MACE-MPA-0 (machine-learned potential) run on HfMoSi4 in P4/mmm finished: volume = 14 Å³ per atom
r2SCAN+rVV10 run on Hg2SbF6 in Cmmm finished: density = 6.88 g/cm³, cohesive energy = 3.10 eV/atom, states at Fermi level = 0.048 per eV per atom
PBEsol run on NiSi3 in R3m finished: density = 4.01 g/cm³, states at Fermi level = 0.40 per eV per atom
PBE run on rock-salt calcium monoselenide, uniaxial strain ε = +1% along [001] finished: energy relative to the unstrained cell = 0.786 meV/atom, uniaxial stress, positive in tension = 0.944 GPa
r2SCAN run on Nb3Ni4Sb4 in P-43m finished: largest atomic moment = 0.23 μB, magnetisation = 0.07 T, size of the spin polarisation at Fermi level = 32 %, lead of parallel spins over the best other order = 2 meV per magnetic atom
r2SCAN+U run on Cr11WO18 in P3 finished: volume = 10 Å³ per atom
PBE run on HoSI in R-3m finished: density = 5.24 g/cm³, energy above competing phases = 36 meV/atom
HSE06 run on AlPN2 in Cc finished: magnetic moment = 0.0 μB per atom
MACE-MPA-0 (machine-learned potential) run on Pb4S2SeTe in R3m finished: shear modulus (Hill average) = 21.76 GPa, Young's modulus (Hill average) = 56.07 GPa, elastic constant C11 = 71.50 GPa, elastic constant C12 = 26.50 GPa, elastic constant C13 = 34.60 GPa, elastic constant C33 = 62.46 GPa
PBE run on Li3ScCl6 in C2/m finished: magnetic moment = 0.0 μB per atom
AM05 run on Sr2SnFeO6 in Fm-3m finished: density of states within about 0.2 eV of the Fermi level = 0.256 states/eV per atom, spin polarisation near the Fermi level = 9.89 %, largest spin moment on one atom = 3.004 μB
PBEsol run on GaAlSb2 in R-3m finished: lowest optical phonon at the zone centre (negative if imaginary) = 80.89 cm⁻¹
PBEsol run on LuHgSn in F-43m finished: density = 10.53 g/cm³, mean distance to the nearest neighbour = 2.936 Å, lattice constant a = 6.780 Å, mean distance from the Hg site to its 8 nearest neighbours = 2.936 Å
MACE-MPA-0 (machine-learned potential) run on PdPtNi2 in P4mm finished: shear modulus (Hill average) = 78.34 GPa, Young's modulus (Hill average) = 208.6 GPa, elastic constant C11 = 326.0 GPa, elastic constant C12 = 118.7 GPa, elastic constant C13 = 176.3 GPa, elastic constant C33 = 261.1 GPa
r2SCAN run on Ca2MnMoO6 in R3 finished: volume = 12 Å³ per atom
r2SCAN run on Ga2(CN2)3 in R-3c finished: electronic permittivity = 4.21, lowest optical vibration at Γ = 65 cm⁻¹, highest vibration at Γ, with the longitudinal shift = 2275 cm⁻¹, lowest polar vibration = 200 cm⁻¹, static birefringence = 1.70